We ran EAM (force field) on intermetallic Mg5Cu (P-62m) and found that its conventional cell volume (6 atoms) is 125.4 Å³.
We ran DFT-PBEsol on SrSnS3 (strontium tin sulfide) (R-3c) and found that its conventional cell volume (hexagonal axes, 30 atoms) is 709.6 Å³ and its volume per atom is 23.65 Å³.
When 2H-gallium antimonide is calculated with DFT-PBE, the conventional cell volume is 120.1 Å³, the number of formula units Z is 2 and the volume per atom is 30.03 Å³.
When RuAsSe (P21/c) is calculated with r2SCAN+rVV10+SOC, the conventional cell volume (12 atoms) is 210.0 Å³ and the volume per atom is 17.50 Å³.
We ran r2SCAN+U+rVV10 on Fe(OH)3·H2O (Cc) and found that its conventional cell volume is 295.2 Å³, its number of formula units Z is 4 and its volume per atom is 7.380 Å³.
When iron(II) titanate (P-1) is calculated with r2SCAN+U, the conventional cell volume (10 atoms) is 106.2 Å³ and the volume per atom is 10.62 Å³.
When BaWAs3 (barium tungsten arsenide) (C2/m) is calculated with DFT (r2SCAN), the conventional cell volume (20 atoms) is 580.7 Å³ and the volume per atom is 29.03 Å³.
We ran DFT-PBEsol on Sc2Fe4SiGeC2 (Amm2) and found that its conventional cell volume is 241.8 Å³ and its number of atoms in the cell is 20.